Cl2 S2 Sm1 Y1 (space group Pmm2) by r²SCAN+rVV10 -> effective mass of holes in the b direction 0.21 m₀, effective mass of holes in the a direction 1.2 m₀
Mo3P/AlN(10-10) by r²SCAN with HSE06 band edges (remark: this method failed its lab check) -> Ec − EF at the interface 2.50 eV, EF − Ev at the interface 3.11 eV
Cu1 La2 Mg4 Ru1 (space group Amm2) by r2SCAN meta-GGA -> G 24.8 GPa, modulus of elasticity in tension 63.6 GPa, Poisson's ratio ν 0.28, mass density 4.80 g/cm3, incompressibility K 48.6 GPa, Ranganathan–Ostoja-Starzewski anisotropy index 0.99
Ge1 Se3 Te2 Y6 (space group C2/m) by r²SCAN+rVV10 -> N(EF) including spin-orbit coupling 0.39 per eV per atom
Li2 O8 P2 Zr1 (space group P-3) by r2SCAN meta-GGA -> energy above hull (E_hull) 60 meV/atom, cohesive energy 5.73 eV atom⁻¹, mass density 3.14 g/cm3
Au4 Ba7 Pt1 (space group Cm) by r2SCAN meta-GGA -> orbital-resolved DOS at EF for Ba 5d (eV⁻¹ per Ba atom) 0.67, orbital-resolved DOS at EF for Pt 5d (eV⁻¹ per Pt atom) 0.042, orbital-resolved DOS at EF for Au 5d (eV⁻¹ per Au atom) 0.022
As3 Be2 P1 Si2 (space group C2), hole carriers by HSE06+SOC -> S (900 K, doping 1e+18 cm⁻³) 647 uV/K, S (900 K, doping 1e+19 cm⁻³) 450 uV/K, S (900 K, doping 1e+20 cm⁻³) 262 uV/K, S (900 K, doping 1e+21 cm⁻³) 110 uV/K
Cs2ZnTiO4 (space group I-4) by r2SCAN meta-GGA -> incompressibility 58 GPa
Br10 Cs4 Ge3 (space group I4/mmm) by r²SCAN+rVV10 shifted to the HSE06 gap -> refractive index at 589 nm (E ⊥ c) 2.73, refractive index n in the crystallographic c direction at λ = 589 nm 2.53
Mg5(BO3)3F (space group Pnma), F vacancy, in the growth that favours it most by r²SCAN with HSE06 band edges -> formation energy for EF in the middle of the band gap 0.92 eV
L12 TiIr3 (space group Pm-3m), -1% biaxial strain in the (001) plane by DFT-LDA -> minimum optical phonon frequency ω_min at the Γ point (imaginary modes negative) 135.2 cm⁻¹
Cd1 La2 O4 (space group Fd-3m) by phonons at Γ and the response to a field (r²SCAN) -> total (electronic + ionic) dielectric constant passed to AMSET 20.4, effective polar optical phonon energy 58 meV
Ag2 Ga1 Zn8 (space group C2/m), (100) surface, 13.4 Å film by HSE12 -> calculated band gap 0.00 eV
Hf2MoB2 (space group Immm) by r2SCAN meta-GGA -> N(EF) including spin-orbit coupling 0.41 per eV per atom
La3 O6 Rh1 (space group R-3) by r²SCAN+SOC (remark: The undoped crystal's own electrons and holes change the coefficient by 10 μV/K or more up to 10¹⁸ per cm³ at 900 K, and the second set's often at heavier doping and lower temperature too. Those values hang on the gap, and on giving electrons and holes the same relaxation time. r2SCAN usually makes a gap too narrow. HSE06 gives these bands a gap of 3.23 eV; The holes are so heavy that they may hop rather than move in bands, which the calculation assumes) -> intrinsic Seebeck coefficient along the a axis at 900 K -656 uV/K, undoped thermopower at 900 K with ∇T along c -521 uV/K
PdSe2O5 (space group C2/c), holes by HSE06+SOC -> (PF/τ)_max (300 K) 18 ×10¹⁰ W/(m K² s), (PF/τ)_max (600 K) 24 ×10¹⁰ W/(m K² s), (PF/τ)_max (900 K) 25 ×10¹⁰ W/(m K² s)